Simulation summary

DFT-r2SCAN gives In₂CdYb₃ (P3̄m1) a total spin moment of 0.00 μB/formula unit.